- Au3Sr2Ge5 (Ibam): PBEsol, quasi-harmonic to first order, at constant pressure, with the electrons' part, if any heat capacity at constant pressure at 300 K by PBEsol 251 J/(mol K)
- CaDyReH6 (F-43m): PBEsol, quasi-harmonic to first order, at constant pressure heat capacity at constant pressure at 300 K by PBEsol 121.5 J/(mol K)
- Ti2Sc2B5C (P-3m1): PBEsol, quasi-harmonic to first order, at constant pressure, with the electrons' part, if any heat capacity at constant pressure at 300 K by PBEsol 162 J/(mol K)
- BiCdNa (F-43m): PBEsol, quasi-harmonic to first order, at constant pressure, with the electrons' part, if any heat capacity at constant pressure at 300 K by PBEsol 75.6 J/(mol K)
- GaFe4B4 (Immm): PBEsol, quasi-harmonic to first order, at constant pressure, with the electrons' part, if any heat capacity at constant pressure at 300 K by PBEsol 173.7 J/(mol K)
- VKCs2F6 (Fm-3m): PBEsol, quasi-harmonic to first order, at constant pressure heat capacity at constant pressure at 300 K by PBEsol 241 J/(mol K)
- rock-salt caesium fluoride (CsF): PBEsol, quasi-harmonic to first order, at constant pressure, with the electrons' part, if any heat capacity at constant pressure at 300 K by PBEsol 51.8 J/(mol K); vs experimental value: heat capacity = 51.1 J/(mol K) (298 K)
- Ba7K (Im-3m): PBEsol, quasi-harmonic to first order, at constant pressure, with the electrons' part, if any heat capacity at constant pressure at 300 K by PBEsol 209.6 J/(mol K)
- InRh2La2 (P4/mbm): PBEsol, quasi-harmonic to first order, at constant pressure, with the electrons' part, if any heat capacity at constant pressure at 300 K by PBEsol 129.0 J/(mol K)
- Sn4Zr5 (P63/mcm): PBEsol, quasi-harmonic to first order, at constant pressure, with the electrons' part, if any heat capacity at constant pressure at 300 K by PBEsol 220.5 J/(mol K)
- NaRbSiF6 (F-43m): PBEsol, quasi-harmonic to first order, at constant pressure heat capacity at constant pressure at 300 K by PBEsol 189.0 J/(mol K)
- Th5BBi3 (P63/mcm): PBEsol, quasi-harmonic to first order, at constant pressure, with the electrons' part, if any heat capacity at constant pressure at 300 K by PBEsol 223.2 J/(mol K)
- AlAuHf (F-43m): PBEsol, quasi-harmonic to first order, at constant pressure, with the electrons' part, if any heat capacity at constant pressure at 300 K by PBEsol 70.8 J/(mol K)
- Ti2BC (R-3m): PBEsol, quasi-harmonic to first order, at constant pressure heat capacity at constant pressure at 300 K by PBEsol 68.4 J/(mol K)
- NaCl-type holmium monoarsenide (HoAs): PBEsol, quasi-harmonic to first order, at constant pressure heat capacity at constant pressure at 300 K by PBEsol 48.8 J/(mol K)
- YNbO4 (P2/c): PBEsol, quasi-harmonic to first order, at constant pressure, with the electrons' part, if any heat capacity at constant pressure at 300 K by PBEsol 115.2 J/(mol K)